- Ta<sub>10</sub>O<sub>7</sub> (I4/mmm): PBE unit cell volume (Z = 2) 458.3 Å³
- V<sub>2</sub>CuGa (Ama2): SevenNet-0 (machine-learned potential) unit cell volume (Z = 4) 215.3 Å³
- Y2GeSiO7 (Cm): PBEsol conventional cell volume 296.3 Å³, number of formula units Z 2
- InHBrI (R3m): HSE06+D3(BJ) (remark: doubtful: it relaxed to a cell whose proportions differ from the given one's by over 8%) unit cell volume (hexagonal axes, 12 atoms) 264.0 Å³
- Li<sub>4</sub>Mn<sub>3</sub>O<sub>6</sub>F (C2/m): PBE+U unit-cell volume (Z = 2) 261.0 Å³
- NaLa<sub>3</sub>ZnO<sub>6</sub> (R-3c): r2SCANh cell volume (hexagonal axes) 910.1 Å³, number of formula units Z 6
- C<sub>8</sub>H<sub>24</sub>In<sub>2</sub>N<sub>2</sub> (P2<sub>1</sub>/c): PET-OMat-S+D3(BJ) (machine-learned potential) volume of the conventional unit cell 687.4 Å³, number of atoms in the cell 72
- Rb<sub>2</sub>HgPoS (P2<sub>1</sub>/m): r2SCAN+rVV10 volume of the conventional unit cell 391.5 Å³, number of formula units Z 2
- Na<sub>2</sub>UZr<sub>2</sub>S<sub>6</sub> (C2/m): r2SCAN conventional cell volume 505.6 Å³, number of atoms in the cell 22, volume per atom 22.98 Å³
- GeSn<sub>4</sub>S<sub>2</sub>Te<sub>3</sub> (I4/mmm): PBEsol unit cell volume 542.1 Å³, number of formula units Z 2
- LuSc<sub>2</sub>Tc (Fm-3m): r2SCAN+rVV10 unit cell volume (16 atoms) 323.0 Å³
- CeAgO (P4/nmm): r2SCAN unit cell volume 119.8 Å³, number of atoms in the cell 6
- Na3TeH (Pm-3m): PBEsol+D3(BJ) unit cell volume 97.28 Å³, number of atoms in the cell 5
- Al<sub>2</sub>BiP (I-42d): r2SCAN volume of the conventional unit cell (16 atoms) 409.3 Å³
- MoVB<sub>4</sub> (P6/mmm): rVV10 unit cell volume (6 atoms) 50.42 Å³
- Sr<sub>2</sub>LuSbO<sub>6</sub> (C2/m): r2SCAN unit-cell volume (20 atoms) 275.0 Å³, volume per atom 13.75 Å³
- HgCdSeS (R3m): r2SCAN+rVV10 volume of the conventional unit cell (hexagonal axes) 323.5 Å³, number of atoms in the cell 12
- Na2TaNbO6 (R3): SevenNet-0 (machine-learned potential) volume of the conventional unit cell (hexagonal axes, 30 atoms) 371.7 Å³, volume per atom 12.39 Å³
- Ge<sub>3</sub>Si<sub>4</sub>C<sub>7</sub> (R3m): HSE06 volume of the unit cell (hexagonal axes) 459.8 Å³, number of formula units Z 3
- WMoGe2Si2 (P4mm): LDA cell volume V 83.06 Å³, number of formula units Z 1
- Cs<sub>2</sub>Co<sub>2</sub>O<sub>5</sub> (P321): r2SCAN+U volume of the conventional unit cell (Z = 1) 214.7 Å³, volume per atom 23.86 Å³
- NbRuP (F-43m): PET-MAD-S 1.6 (machine-learned potential) cell volume 204.1 Å³, number of atoms in the cell 12, volume per atom 17.01 Å³
- AsSCl (P21/c): r2SCAN+rVV10 cell volume V 296.9 Å³, number of atoms in the cell 12, volume per atom 24.74 Å³
- TaIr<sub>2</sub>RuSi<sub>2</sub> (I4mm): r2SCAN+D3(BJ) unit cell volume (Z = 4) 324.2 Å³, volume per atom 13.51 Å³
- Mg<sub>2</sub>BO<sub>3</sub>F (R-3c): PET-OMat-S (machine-learned potential) unit cell volume (hexagonal axes, 42 atoms) 684.3 Å³
- GeSb<sub>2</sub>Se<sub>2</sub>Te<sub>2</sub> (R-3m): SevenNet-l3i5 (machine-learned potential) cell volume V (hexagonal axes) 590.0 Å³, number of atoms in the cell 21
- In<sub>4</sub>NP<sub>3</sub> (Amm2): LDA volume of the unit cell (16 atoms) 353.8 Å³, volume per atom 22.11 Å³
- ordered PbS<sub>0.2</sub>Se<sub>0.6</sub>Te<sub>0.2</sub> (Cm): PET-OMAD-S (machine-learned potential) unit-cell volume (20 atoms) 576.4 Å³
- MnCN<sub>2</sub> (P6<sub>3</sub>/mmc): r2SCAN unit cell volume 90.64 Å³, number of formula units Z 2, volume per atom 11.33 Å³
- C14 WBe<sub>2</sub> (P6<sub>3</sub>/mmc): r2SCAN unit cell volume 124.7 Å³, number of atoms in the cell 12
- γ-Ni<sub>31</sub>Si<sub>12</sub>: B3LYP conventional cell volume 477.3 Å³, number of formula units Z 1
- awaruite (FeNi<sub>3</sub>): r2SCAN cell volume (4 atoms) 43.40 Å³